Calculated properties

formula  space group  theory  result
Nb3SICl6  P3m1  r2SCAN+rVV10  unit cell volume 259.5 Å³; number of formula units Z 1
Zr4CN  Cmmm  PBEsol  unit cell volume (12 atoms) 194.1 Å³
Be2C  Fm-3m  PBE  conventional cell volume (Z = 4) 81.31 Å³
YTaN2O  Pmc21  r2SCAN+rVV10  unit cell volume 244.6 Å³; number of atoms in the cell 20
TiHfO4  I41/a  r2SCAN  cell volume 254.7 Å³; number of atoms in the cell 24
BaCu  Pm-3m  PBE  unit cell volume (Z = 1) 62.69 Å³
YRh2Ga  Fm-3m  r2SCAN  unit cell volume (16 atoms) 263.5 Å³; volume per atom 16.47 Å³
TcCo  Pmma  r2SCAN  conventional cell volume (Z = 2) 49.16 Å³; volume per atom 12.29 Å³
Mo3Rh2Pt  P4/mmm  r2SCAN+SOC  unit cell volume (Z = 1) 88.21 Å³
RbMnF4  P4/mmm  r2SCAN+U  volume of the unit cell (Z = 1) 96.54 Å³
Y2ScGe2  P4/mbm  PBEsol  unit cell volume 221.8 Å³; number of formula units Z 2
Al2TeSe  P4/mmm  r2SCAN  unit cell volume 83.56 Å³; number of formula units Z 1
CdGa4Sb4Te  R3m  PET-OMAD-S (machine-learned potential)  volume of the conventional unit cell (hexagonal axes) 887.7 Å³; number of formula units Z 3; volume per atom 29.59 Å³
Mg2Y3Hf  P4/mmm  rMS-RPBEl  volume of the unit cell (Z = 1) 168.0 Å³
NbVO5  Pmn21  r2SCAN+D4  volume of the conventional unit cell (Z = 2) 182.1 Å³
Rb3Sr2UO6  C2/m  r2SCAN+U  volume of the unit cell (Z = 2) 450.0 Å³; volume per atom 18.75 Å³